DFT results

cubic TiW(110) [bcc (110)] grown on palmierite-type Ba3V2O8(01-12) by r2SCAN+rVV10 (remark: this method failed a lab check: work of separation) => work of separation W_sep 1.48 J m-2
C3H8S2 (space group #14) by r2SCAN+rVV10 => volume per atom 10 Å3/atom
BaAg2In (space group #194) by DFT (r2SCAN) => In 5p orbital occupancy per atom 3.0, centroid of the occupied In 5p PDOS (E_F = 0) -1.95 eV
LaFe5 (space group #191) by DFT (r2SCAN) => saturation magnetization 1.50 T, degree of spin polarisation at the Fermi energy -64 %
NaS2TaO7 (space group #63) by DFT (r2SCAN) (remark: doubtful: it includes the strain energy of another functional's geometry) => ΔH_f -2.0 eV atom⁻¹
Ruddlesden–Popper K2La2Ti3O10, holes by r2SCAN+SOC => (PF/τ)_max (300 K) 25 ×10¹⁰ W/(m K² s), (PF/τ)_max (600 K) 37 ×10¹⁰ W/(m K² s), (PF/τ)_max (900 K) 42 ×10¹⁰ W/(m K² s)
AlCrP2O2N4 (space group #2) by DFT (r2SCAN) => volume per atom 9 Å3/atom
La2CoOsAl4 (space group P21/m), (001) surface by RPBE => E_ads(N) from RPBE -1.15 eV